First-principles data

| Formula | Space group | Method | Result |
|---|---|---|---|
| Ga5O14SnY3 | P321, trigonal | r2SCAN | average Bader volume per Y atom 13.0 Å^3; average Bader volume per Ga atom 8.2 Å^3; average Bader volume per Sn atom 9.8 Å^3; average Bader volume per O atom 13.8 Å^3 |
| AgAl2Ca8 | Immm, orthorhombic | r2SCAN | average Bader volume per Ca atom 19.7 Å^3; average Bader volume per Ag atom 61.5 Å^3; average Bader volume per Al atom 65.3 Å^3 |
| BaZn2 | C2/m, monoclinic | r2SCAN | average Bader volume per Ba atom 32.3 Å^3; average Bader volume per Zn atom 26.3 Å^3 |
| Ba2F11RbV2 | I4/mmm, tetragonal | r²SCAN+U | average Bader volume per Rb atom 28.6 Å^3; average Bader volume per Ba atom 22.6 Å^3; average Bader volume per V atom 7.7 Å^3; average Bader volume per F atom 15.1 Å^3 |
| Nb2C | Pnnm | r2SCAN | average Bader volume per Nb atom 15.2 Å^3; average Bader volume per C atom 11.6 Å^3 |
| La2Na3NpTe6 | C2/m, monoclinic | r²SCAN+rVV10 | average Bader volume per Na atom 10.3 Å^3; average Bader volume per La atom 23.5 Å^3; average Bader volume per Np atom 24.0 Å^3; average Bader volume per Te atom 50.3 Å^3 |
| CeH2PbRh | P63/mmc, hexagonal | r2SCAN | average Bader volume per Ce atom 21.1 Å^3; average Bader volume per Rh atom 20.7 Å^3; average Bader volume per Pb atom 24.4 Å^3; average Bader volume per H atom 6.3 Å^3 |
| CaO6PoRa2 | Fm-3m, cubic | r2SCAN | average Bader volume per Ra atom 26.6 Å^3; average Bader volume per Ca atom 11.1 Å^3; average Bader volume per Po atom 11.3 Å^3; average Bader volume per O atom 14.7 Å^3 |
| Al3Ge3Y | R-3, rhombohedral | r2SCAN | average Bader volume per Y atom 16.2 Å^3; average Bader volume per Al atom 9.1 Å^3; average Bader volume per Ge atom 36.6 Å^3 |
| CaMg3N4Si | I41/a, tetragonal | r2SCAN | average Bader volume per Ca atom 12.9 Å^3; average Bader volume per Mg atom 5.1 Å^3; average Bader volume per Si atom 3.4 Å^3; average Bader volume per N atom 19.2 Å^3 |
| Co2FeS4 | Fd-3m | r2SCAN | average Bader volume per Co atom 9.1 Å^3; average Bader volume per Fe atom 12.8 Å^3; average Bader volume per S atom 19.2 Å^3 |
| As2Ge3Te6 | R3m, rhombohedral | r²SCAN+rVV10 | average Bader volume per Ge atom 20.8 Å^3; average Bader volume per As atom 21.0 Å^3; average Bader volume per Te atom 33.1 Å^3 |
| Ag4Zr | I4/m, tetragonal | r2SCAN | average Bader volume per Zr atom 14.6 Å^3; average Bader volume per Ag atom 18.8 Å^3 |
| SrZn2Ge2 | I4/mmm | r2SCAN | average Bader volume per Sr atom 18.9 Å^3; average Bader volume per Zn atom 16.7 Å^3; average Bader volume per Ge atom 24.4 Å^3 |
| BaCs4O12Pu3 | R-3, rhombohedral | r²SCAN+U | average Bader volume per Cs atom 30.3 Å^3; average Bader volume per Ba atom 23.1 Å^3; average Bader volume per Pu atom 14.5 Å^3; average Bader volume per O atom 14.8 Å^3 |
| Pt3Si | Pnma, orthorhombic | r2SCAN | average Bader volume per Pt atom 17.3 Å^3; average Bader volume per Si atom 7.3 Å^3 |
| Ba2Cl3I | P-4m2, tetragonal | r²SCAN+rVV10 | average Bader volume per Ba atom 27.5 Å^3; average Bader volume per I atom 47.4 Å^3; average Bader volume per Cl atom 34.8 Å^3 |
| Ca3Ta2O8 | Cmce | r2SCAN | average Bader volume per Ca atom 11.9 Å^3; average Bader volume per Ta atom 11.8 Å^3; average Bader volume per O atom 17.3 Å^3 |
| P2PuRbS7 | P21/c, monoclinic | r2SCAN | average Bader volume per Rb atom 29.3 Å^3; average Bader volume per Pu atom 20.6 Å^3; average Bader volume per P atom 10.1 Å^3; average Bader volume per S atom 30.4 Å^3 |
| C34H26Co2N8O10 | P-1, triclinic | r²SCAN+rVV10 | average Bader volume per Co atom 11.5 Å^3; average Bader volume per C atom 10.2 Å^3; average Bader volume per O atom 17.1 Å^3; average Bader volume per N atom 13.2 Å^3; average Bader volume per H atom 5.2 Å^3 |
| Ba2MnO6Pt | P-3m1, trigonal | r²SCAN+U | average Bader volume per Ba atom 23.6 Å^3; average Bader volume per Mn atom 6.5 Å^3; average Bader volume per Pt atom 12.6 Å^3; average Bader volume per O atom 13.1 Å^3 |
| AlCuLu | P-62m, hexagonal | r2SCAN | average Bader volume per Lu atom 15.3 Å^3; average Bader volume per Cu atom 23.2 Å^3; average Bader volume per Al atom 15.0 Å^3 |
| Pd3Pt7 | C2/m, monoclinic | r2SCAN | average Bader volume per Pd atom 13.6 Å^3; average Bader volume per Pt atom 15.8 Å^3 |
| BiK2Sn | Pbcm, orthorhombic | r²SCAN+rVV10 | average Bader volume per K atom 24.0 Å^3; average Bader volume per Sn atom 42.8 Å^3; average Bader volume per Bi atom 54.9 Å^3 |